Crystal, Symmetry, Functional, Result
Rh4 Sb1 Sn3, Pm, r²SCAN, Bader volume averaged over Rh sites 18.8 Å^3; Bader volume averaged over Sn sites 18.2 Å^3; Bader volume averaged over Sb sites 19.4 Å^3
Ba8Au2Si, Cm, r²SCAN, Bader volume averaged over Ba sites 45.5 Å^3; Bader volume averaged over Au sites 52.5 Å^3; Bader volume averaged over Si sites 51.0 Å^3
Ba2 F12 Sr1 Zn3, R-3m, r²SCAN, Bader volume averaged over Ba sites 25.6 Å^3; Bader volume averaged over Sr sites 16.2 Å^3; Bader volume averaged over Zn sites 8.5 Å^3; Bader volume averaged over F sites 14.0 Å^3
C13H10BrClN2PdS, P-1, r2SCAN+rVV10, Bader volume averaged over Cl sites 31.4 Å^3
Cu1 Pd1 Pt6, P4/mmm, r²SCAN, Bader volume averaged over Pd sites 13.5 Å^3; Bader volume averaged over Pt sites 15.8 Å^3; Bader volume averaged over Cu sites 9.8 Å^3
CaPd2Sb, R-3m, r²SCAN, Bader volume averaged over Ca sites 14.2 Å^3; Bader volume averaged over Pd sites 22.7 Å^3; Bader volume averaged over Sb sites 27.0 Å^3
Au2 Pd7 Ta3, I4/mmm, r²SCAN, Bader volume averaged over Ta sites 13.1 Å^3; Bader volume averaged over Pd sites 15.9 Å^3; Bader volume averaged over Au sites 18.2 Å^3
B7 Mn1 Tb3, Cmcm, r²SCAN, Bader volume averaged over Tb sites 15.1 Å^3; Bader volume averaged over Mn sites 10.1 Å^3; Bader volume averaged over B sites 10.3 Å^3
LiBiIn2Cl6, P21/c, r2SCAN+rVV10, Bader volume averaged over Li sites 3.7 Å^3; Bader volume averaged over Bi sites 19.6 Å^3; Bader volume averaged over In sites 29.9 Å^3; Bader volume averaged over Cl sites 30.8 Å^3
KNa2Bi, Fm-3m, r2SCAN+rVV10, Bader volume averaged over K sites 23.6 Å^3; Bader volume averaged over Na sites 11.4 Å^3; Bader volume averaged over Bi sites 72.6 Å^3
B3 Ca1 F12, P63/m, r²SCAN, Bader volume averaged over Ca sites 11.3 Å^3; Bader volume averaged over B sites 1.0 Å^3; Bader volume averaged over F sites 14.7 Å^3
Al6 Co1 Rh5, Immm, r²SCAN, Bader volume averaged over Co sites 16.4 Å^3; Bader volume averaged over Rh sites 21.8 Å^3; Bader volume averaged over Al sites 5.1 Å^3
PrNi3, R-3m, r²SCAN, Bader volume averaged over Pr sites 18.4 Å^3; Bader volume averaged over Ni sites 13.8 Å^3
La3 Ru1 Si3, C2/m, r²SCAN, Bader volume averaged over La sites 24.6 Å^3; Bader volume averaged over Ru sites 21.8 Å^3; Bader volume averaged over Si sites 23.6 Å^3
Ni1 Pd1 Pt1 Ta1, I-4m2, r²SCAN, Bader volume averaged over Ta sites 12.4 Å^3; Bader volume averaged over Ni sites 11.7 Å^3; Bader volume averaged over Pd sites 15.2 Å^3; Bader volume averaged over Pt sites 18.1 Å^3
Ag1 O4 W1, P2/c, r²SCAN, Bader volume averaged over Ag sites 14.8 Å^3; Bader volume averaged over W sites 9.0 Å^3; Bader volume averaged over O sites 12.9 Å^3
Ti2ReHg, P4/mmm, r²SCAN, Bader volume averaged over Ti sites 10.2 Å^3; Bader volume averaged over Re sites 22.6 Å^3; Bader volume averaged over Hg sites 24.0 Å^3
Dy1 Pt2 Si2, I4/mmm, r²SCAN, Bader volume averaged over Dy sites 15.9 Å^3; Bader volume averaged over Pt sites 21.4 Å^3; Bader volume averaged over Si sites 13.2 Å^3
Au5 Ir1 Mg6, Cmmm, r²SCAN, Bader volume averaged over Mg sites 5.5 Å^3; Bader volume averaged over Ir sites 29.6 Å^3; Bader volume averaged over Au sites 28.2 Å^3
Co1 Cs2 Cu3 F10, P-1, r2SCAN+U, Bader volume averaged over Cs sites 33.8 Å^3; Bader volume averaged over Cu sites 10.2 Å^3; Bader volume averaged over Co sites 9.0 Å^3; Bader volume averaged over F sites 14.0 Å^3
Nd2 O5 Ti1, Pnma, r²SCAN, Bader volume averaged over Nd sites 16.6 Å^3; Bader volume averaged over Ti sites 7.8 Å^3; Bader volume averaged over O sites 15.5 Å^3
B2 YAl, -, r²SCAN, Bader volume averaged over Y sites 17.7 Å^3; Bader volume averaged over Al sites 29.0 Å^3
Ba2 Be2 O6 U1, R-3m, r2SCAN+U, Bader volume averaged over Ba sites 23.5 Å^3; Bader volume averaged over Be sites 1.6 Å^3; Bader volume averaged over U sites 16.9 Å^3; Bader volume averaged over O sites 15.8 Å^3
Br6 Ge1 Hg1 K2, R3, r2SCAN+rVV10, Bader volume averaged over K sites 23.7 Å^3; Bader volume averaged over Hg sites 21.1 Å^3; Bader volume averaged over Ge sites 16.9 Å^3; Bader volume averaged over Br sites 38.7 Å^3
Pd4 Sb1 Sn1, C2/m, r²SCAN, Bader volume averaged over Pd sites 17.6 Å^3; Bader volume averaged over Sn sites 17.3 Å^3; Bader volume averaged over Sb sites 18.9 Å^3
BaCa2RhO5, Immm, r²SCAN, Bader volume averaged over Ba sites 22.9 Å^3; Bader volume averaged over Ca sites 11.7 Å^3; Bader volume averaged over Rh sites 10.4 Å^3; Bader volume averaged over O sites 13.4 Å^3
Ag2 Pd3 Sr8, Cmmm, r²SCAN, Bader volume averaged over Sr sites 24.8 Å^3; Bader volume averaged over Pd sites 43.9 Å^3; Bader volume averaged over Ag sites 55.6 Å^3
P1 Sb4 Te7, P-3m1, r2SCAN+rVV10, Bader volume averaged over Sb sites 25.9 Å^3; Bader volume averaged over P sites 20.8 Å^3; Bader volume averaged over Te sites 35.4 Å^3
LaPuNI2Br, C2/m, r2SCAN+rVV10, Bader volume averaged over La sites 21.8 Å^3; Bader volume averaged over Pu sites 21.6 Å^3; Bader volume averaged over N sites 17.3 Å^3; Bader volume averaged over I sites 44.6 Å^3; Bader volume averaged over Br sites 33.5 Å^3
Ca1 Cu1 La2, P4mm, r²SCAN, Bader volume averaged over Ca sites 18.5 Å^3; Bader volume averaged over La sites 37.3 Å^3; Bader volume averaged over Cu sites 31.1 Å^3
Nb1 Ni3 P2, Pm, r²SCAN, Bader volume averaged over Nb sites 12.5 Å^3; Bader volume averaged over Ni sites 10.5 Å^3; Bader volume averaged over P sites 14.2 Å^3
Al1 Cu1 Ni1 Zr1, F-43m, r²SCAN, Bader volume averaged over Zr sites 13.3 Å^3; Bader volume averaged over Ni sites 17.7 Å^3; Bader volume averaged over Cu sites 16.3 Å^3; Bader volume averaged over Al sites 10.5 Å^3